First-principles data

* monoclinic PdPtZn4 intermetallic (C2/m): r2SCAN C_abs/V of a small sphere in water (400–700 nm) 23 μm²/μm³, C_abs/V of a small sphere in water (700–1350 nm) 4.3 μm²/μm³
* cubic ThMg2 intermetallic (Fd-3m): r2SCAN C_abs/V of a small sphere in water (400–700 nm) 16 μm²/μm³, C_abs/V of a small sphere in water (700–1350 nm) 3.7 μm²/μm³